W3Te4Se2 [C2/c] (temperature: 900, bands: hse06, carriers: electrons, doping: 19) was studied in r2SCAN's bands fitted to HSE06's (with spin-orbit coupling), where its band gap of the bands used, in HSE06 with spin-orbit coupling equals 1.28 eV.